Calculated properties

With DFT (r2SCAN), we obtain for monoclinic CaIrY3 [P2_1/m] a ΔE_hull of 48 meV/atom, a cohesive energy of the solid of 4.75 eV atom⁻¹, a density of states at the Fermi level of 0.86 per eV per atom, a band value of the electronic specific heat coefficient of 10.15 mJ/(mol K²), a density of 5.43 g/cm3 and a SOC-corrected formation energy of -0.424 eV atom⁻¹.

With DFT (r2SCAN), we obtain for orthorhombic GaGe2Sc2 [Immm] a ΔE_hull of 43 meV/atom, a cohesive energy of the solid of 4.42 eV atom⁻¹, a density of states at the Fermi level of 0.44 per eV per atom, a band value of the electronic specific heat coefficient of 5.25 mJ/(mol K²) and a density of 5.45 g/cm3.

Calculations on hexagonal Pb3SnZr5 [P6_3/mcm] with DFT (r2SCAN) yield a ΔE_hull of 0.0 meV/atom, a cohesive energy of the solid of 4.92 eV atom⁻¹, a density of states at the Fermi level of 0.49 per eV per atom, a band value of the electronic specific heat coefficient of 10.44 mJ/(mol K²), a density of 9.57 g/cm3 and a SOC-corrected formation energy of -0.467 eV atom⁻¹.

With r2SCAN+rVV10, we obtain for orthorhombic P2ScSr2 [Ibam] a ΔE_hull of 93 meV/atom, a cohesive energy of the solid of 4.29 eV atom⁻¹, a density of states at the Fermi level of 0.29 per eV per atom, a band value of the electronic specific heat coefficient of 3.45 mJ/(mol K²) and a density of 3.44 g/cm3.

With PBEsol+DMFT, we obtain for tetragonal NbRu3TaZr [P4mm] an electronic heat capacity coefficient of 14.790 mJ/(mol K²).

With DFT (r2SCAN), we obtain for monoclinic O12Ru2Y5 [C2/m] a vibrational contribution to the entropy at 50 K of 15 J/(mol K), a vibrational contribution to the entropy at 100 K of 74 J/(mol K), a vibrational contribution to the entropy at 200 K of 220 J/(mol K), a vibrational contribution to the entropy at 298 K of 353 J/(mol K), a vibrational contribution to the entropy at 600 K of 640 J/(mol K) and a vibrational contribution to the entropy at 1000 K of 872 J/(mol K).

With DFT (r2SCAN), we obtain for hexagonal B2MgNi3 [P6_422] a vibrational contribution to the entropy at 50 K of 3.6 J/(mol K), a vibrational contribution to the entropy at 100 K of 23.4 J/(mol K), a vibrational contribution to the entropy at 200 K of 73.2 J/(mol K), a vibrational contribution to the entropy at 298 K of 116.4 J/(mol K), a vibrational contribution to the entropy at 600 K of 208.2 J/(mol K) and a vibrational contribution to the entropy at 1000 K of 281.4 J/(mol K).

With r2SCAN, harmonic, at constant volume, we obtain for orthorhombic MoN2Pr [Pnma] a molar heat capacity at constant volume at 298 K (harmonic, r²SCAN) of 79.2 J/(mol K).

Calculations on Mg2Al2Se3S2 [P-3m1] with r2SCAN+rVV10 yield a heat capacity Cv at 50 K of 47.7 J/(mol K), a heat capacity Cv at 100 K of 114.3 J/(mol K), a heat capacity Cv at 200 K of 178.2 J/(mol K), a heat capacity Cv at 298 K of 199.8 J/(mol K), a heat capacity Cv at 600 K of 217.8 J/(mol K) and a heat capacity Cv at 1000 K of 222.3 J/(mol K).

Calculations on tetragonal Sb5Ti10Zn [I422] with DFT (r2SCAN) yield a ΔE_hull of 0.0 meV/atom, a cohesive energy of the solid of 4.38 eV atom⁻¹, a density of states at the Fermi level of 0.82 per eV per atom, a band value of the electronic specific heat coefficient of 30.9 mJ/(mol K²), a density of 6.64 g/cm3 and a SOC-corrected formation energy of -0.559 eV atom⁻¹.

With PBEsol+DMFT, we obtain for the (10-10) face of hexagonal Al3FeSi2Zr3 [P-62m] (11.4 Å film) an electronic heat capacity coefficient of 7.722 mJ/(mol K²).

With DFT (r2SCAN), we obtain for rhombohedral BaCaO8Ru2 [R-3] a vibrational contribution to the entropy at 50 K of 44 J/(mol K), a vibrational contribution to the entropy at 100 K of 115 J/(mol K), a vibrational contribution to the entropy at 200 K of 235 J/(mol K), a vibrational contribution to the entropy at 298 K of 323 J/(mol K), a vibrational contribution to the entropy at 600 K of 504 J/(mol K) and a vibrational contribution to the entropy at 1000 K of 649 J/(mol K).

With PBEsol+DMFT, we obtain for orthorhombic AlGaNi [Amm2] an electronic heat capacity coefficient of 2.892 mJ/(mol K²).

With r2SCAN+rVV10, we obtain for hexagonal SSeSn [P6_3mc] a vibrational contribution to the entropy at 50 K of 13.2 J/(mol K), a vibrational contribution to the entropy at 100 K of 36.0 J/(mol K), a vibrational contribution to the entropy at 200 K of 75.3 J/(mol K), a vibrational contribution to the entropy at 298 K of 102.3 J/(mol K), a vibrational contribution to the entropy at 600 K of 152.7 J/(mol K) and a vibrational contribution to the entropy at 1000 K of 190.5 J/(mol K).

Calculations on tetragonal AlCuSr [P4/nmm] with DFT (r2SCAN) yield a ΔE_hull of 54 meV/atom, a cohesive energy of the solid of 3.30 eV atom⁻¹, a density of states at the Fermi level of 0.61 per eV per atom, a band value of the electronic specific heat coefficient of 4.29 mJ/(mol K²) and a density of 4.01 g/cm3.

With DFT (r2SCAN), we obtain for rhombohedral Au2PdZn2 [R-3m] a ΔE_hull of 17 meV/atom, a cohesive energy of the solid of 3.11 eV atom⁻¹, a density of states at the Fermi level of 0.21 per eV per atom, a band value of the electronic specific heat coefficient of 2.50 mJ/(mol K²), a density of 13.57 g/cm3 and a SOC-corrected formation energy of -0.335 eV atom⁻¹.

Calculations on orthorhombic Ru2Si2Y [Fmmm] with PBEsol+DMFT yield an electronic heat capacity coefficient of 5.655 mJ/(mol K²).

With DFT-PBEsol, we obtain for orthorhombic BNi [Pnma] a softest optical mode frequency at q = 0 (negative if unstable) of 179.1 cm^-1, an average linear thermal expansion coefficient at 300 K of 8.707 10⁻⁶/K, a thermodynamic Grüneisen parameter γth at 300 K of 1.839, a Cp at 300 K of 38.14 J/(mol K) and an entropy (298.15 K) of 34.98 J/(mol K). In the lab, BNi (Cmcm) shows a heat capacity of 34.63 J/(mol K) (298.15 K) and a standard entropy of 30.1 J/(mol K) (298 K).

Calculations on Nb3Mo5 [Im-3m] with DFT-PBEsol yield a softest optical mode frequency at q = 0 (negative if unstable) of 161.6 cm^-1, an average linear thermal expansion coefficient at 300 K of 5.001 10⁻⁶/K, a thermodynamic Grüneisen parameter γth at 300 K of 1.521, a Cp at 300 K of 189.28 J/(mol K) and an entropy (298.15 K) of 229.44 J/(mol K).

With DFT (r2SCAN), we obtain for tetragonal AlPd5Ti [P4/mmm] a ΔE_hull of 48 meV/atom, a cohesive energy of the solid of 4.79 eV atom⁻¹, a density of states at the Fermi level of 0.20 per eV per atom, a band value of the electronic specific heat coefficient of 3.29 mJ/(mol K²) and a density of 9.41 g/cm3.

Calculations on monoclinic Na3NbO4 [C2/m] with DFT (r2SCAN) yield a heat capacity Cv at 50 K of 20.8 J/(mol K), a heat capacity Cv at 100 K of 68.0 J/(mol K), a heat capacity Cv at 200 K of 131.2 J/(mol K), a heat capacity Cv at 298 K of 160.0 J/(mol K), a heat capacity Cv at 600 K of 188.0 J/(mol K) and a heat capacity Cv at 1000 K of 195.2 J/(mol K).

With r2SCAN+rVV10, we obtain for glassy Hf0.82Al0.18O1.54N0.25 (remark: a learned potential made the glass) a vibrational entropy at 300 K of 2.32 k_B per atom and a zero-point energy of 71.2 meV/atom.

With r2SCAN+rVV10, we obtain for Y2ScZrSb4 [P2/m] a ΔE_hull of 28 meV/atom, a cohesive energy of the solid of 4.92 eV atom⁻¹, a density of states at the Fermi level of 0.29 per eV per atom, a band value of the electronic specific heat coefficient of 5.52 mJ/(mol K²), a density of 6.15 g/cm3 and a SOC-corrected formation energy of -1.168 eV atom⁻¹.

With PBEsol+DMFT, we obtain for the (100) face of tetragonal CaCo2Sn2 [I4/mmm] (6.3 Å film) an electronic heat capacity coefficient of 32.310 mJ/(mol K²).